Simulation summary

formula; space group; method; result
CaPdAl6; P4/mmm; SG4; "cell volume V 152.5 Å³; number of atoms in the cell 8; volume per atom 19.06 Å³"
In2NAs; R3m; DFT-HSE06; "cell volume V (hexagonal axes) 256.8 Å³; number of atoms in the cell 12; volume per atom 21.40 Å³"
Ga3Ni2Ru; P4/mmm; DFT-PBEsol; "cell volume V 74.50 Å³; number of formula units Z 1"
Sb4Te3; R-3m; r2SCAN+rVV10; "cell volume V (hexagonal axes) 694.0 Å³; number of atoms in the cell 21"
Cu3Ag6In2; C2/m; DFT-r2SCAN; "cell volume V (Z = 2) 363.0 Å³; volume per atom 16.50 Å³"
HfSe5; Cmcm; DFT-r2SCAN; cell volume V (24 atoms) 655.9 Å³
WMo2; P-3m1; AM05; cell volume V (Z = 1) 46.42 Å³
Mg2ZrO4; C2/m; MACE-MPA-0 (machine-learned potential); cell volume V (14 atoms) 188.5 Å³
CaH2; Fm-3m; r2SCAN+rVV10; cell volume V (12 atoms) 157.3 Å³
dilithium carbonate; C2/m; DFT-PBE; "cell volume V 226.3 Å³; number of atoms in the cell 24"
AlZn2MgCa; I-4m2; r2SCAN+D4; "cell volume V (Z = 2) 204.0 Å³; volume per atom 20.40 Å³"
AlMo; Fd-3m; vdW-DF2; cell volume V (Z = 8) 252.9 Å³
NbW2CN2; Pm; rVV10; cell volume V (Z = 1) 69.31 Å³
CaSr8; I4/mmm; DFT-r2SCAN; "cell volume V 996.7 Å³; number of formula units Z 2; volume per atom 55.37 Å³"
ordered Hg0.75Zn0.25Te; Pc; DFT-r2SCAN; cell volume V (16 atoms) 539.1 Å³
Sn2CaBaO6; P4/mmm; MACE-MPA-0 (machine-learned potential); cell volume V (10 atoms) 140.4 Å³